{"compound": "ZrPtP", "space_group": "P-6m2", "method": "r²SCAN", "density [g/cm³]": 10.3}